{"compound": "TlLiCu2Br4", "space_group": "I222", "method": "HSEsol", "compression modulus [GPa]": 15}
{"compound": "As3GaSe4Y8", "space_group": "No. 166", "method": "r²SCAN", "compression modulus [GPa]": 76}
{"compound": "CuGa5IrLa", "space_group": "No. 44", "method": "r²SCAN", "compression modulus [GPa]": 98}
{"compound": "AgC4O12Zn3", "space_group": "No. 5", "method": "r²SCAN", "compression modulus [GPa]": 117}
{"compound": "NiAgIn4", "space_group": "P4/mmm", "method": "PET-OMat-S (machine-learned potential)", "compression modulus [GPa]": 53}
{"compound": "NbVB3", "space_group": "Cmcm", "method": "r²SCAN", "compression modulus [GPa]": 292}
{"compound": "Br3CaCl3MgTl2", "space_group": "No. 1", "method": "PBEsol", "compression modulus [GPa]": 26}
{"compound": "Mn5S8", "space_group": "No. 12", "method": "r²SCAN", "compression modulus [GPa]": 42}
{"compound": "Ir3Nb", "space_group": "No. 194", "method": "HSE06", "compression modulus [GPa]": 357}
{"compound": "LaAg5", "space_group": "F-43m", "method": "r²SCAN", "compression modulus [GPa]": 86}
{"compound": "Ti5GeSi2", "space_group": "I4/mcm", "method": "r²SCAN", "compression modulus [GPa]": 138}
{"compound": "FeNb4P", "space_group": "No. 124", "method": "r²SCAN", "compression modulus [GPa]": 194}